| Crystal | Space group | Method | Remark | Result |
|---|---|---|---|---|
| Fe9Al2B9 | Cmcm | r2SCAN meta-GGA | - | total magnetization per formula unit 16.14 μ_B |
| Co7Ga3 | C2/m | HSE06 hybrid DFT | - | magnetic moment 12.49 μB per formula unit |
| monoclinic CuO | C2/c | r²SCAN+U | in its own antiferromagnetic order | magnetic moment per formula unit 0.00 μB |
| CuFeCl4 | Cmmm | revPBE | another spin order may be lower | magnetic moment 4.33 μB per formula unit |
| BaHgS2 | Pmc21 | r²SCAN+rVV10 | - | magnetic moment 0.00 μB per formula unit |
| Sr3Al2HfO9 | P-3m1 | r2SCAN meta-GGA | - | magnetic moment 2.00 μB/formula unit |
| FeCoPt5 | R3m | optPBE-vdW | another spin order may be lower | net magnetisation 6.10 μB per formula unit |
| NiMn5N5 | P4/mmm | r2SCAN meta-GGA | - | magnetic moment per formula unit 0.00 μB |
| BaNb2WSe6 | P-6 | r²SCAN+rVV10 | - | total spin moment per formula unit 0.00 μB |
| CrAu5As | P4/mmm | DFT (PBEsol) | not the ground state | total magnetic moment per formula unit 4.09 μB |
| BAsO3 | Cc | r2SCAN meta-GGA | - | total magnetization per formula unit 0.00 μ_B |
| Mg15NiO16 | P4/mmm | r²SCAN+U | - | net moment 0.00 μB/formula unit |
| AgNi2Co3 | P4/mmm | DFT-LDA | another spin order may be lower | total magnetic moment 6.30 μB/formula unit |
| AgFeCr2O8 | P-3m1 | r²SCAN+U | - | net moment per formula unit 5.00 μB |
| ZnAlSbTe | Pmc21 | r2SCAN meta-GGA | - | magnetic moment per formula unit 0.00 μB |
| GdCuO3 | R-3c | r²SCAN+U+rVV10 | - | net moment 0.00 μB/formula unit |
| Pb3SnS4 | Pm | r²SCAN+rVV10 | - | total magnetic moment per formula unit 0.00 μB |
| AgZnInTe3 | I-42d | HSE06 hybrid DFT | - | total magnetization per formula unit 0.00 μ_B |
| olivine Yb2ZnS4 | - | r2SCAN meta-GGA | - | net magnetisation 0.00 μB per formula unit |
| B1 AmP | - | PBEsol+SOC | - | net magnetisation 5.61 μB per formula unit |
| Ti(CO3)2 | Pa-3 | r2SCAN meta-GGA | - | magnetic moment per formula unit 0.00 μB |
| Ta7Si | Cmcm | r2SCAN meta-GGA | - | total magnetic moment per formula unit 0.00 μB |
| K2MgSi | P63/mmc | r2SCAN meta-GGA | - | magnetic moment 0.00 μB/formula unit |
| KMnSnF7 | Cmcm | PBE+U | - | total magnetic moment 0.00 μB/formula unit |
| MnCo3 | R-3m | HISS | - | net magnetic moment 10.0 μB/formula unit |
| CoC4N2H4I2 | Cmmm | HISS | another spin order may be lower | net moment per formula unit 1.00 μB |
| MnNiSb2S6 | C2 | DFT-LDA | another spin order may be lower | total magnetization per formula unit 1.94 μ_B |
| PbSe2 | I4/mcm | rev-vdW-DF2 | - | total spin moment 0.00 μB per formula unit |
| Sc2O | I41/amd | DFT (PBEsol) | - | net magnetic moment 0.00 μB per formula unit |
| LaNiO6I | P312 | r2SCAN meta-GGA | other calculations of this phase find no net moment | total magnetization per formula unit 2.00 μ_B |
| SrScIn | P63/mmc | r2SCAN meta-GGA | - | magnetic moment per formula unit 0.00 μB |
| Pd15S2 | R-3 | r2SCAN meta-GGA | - | net magnetisation 0.00 μB per formula unit |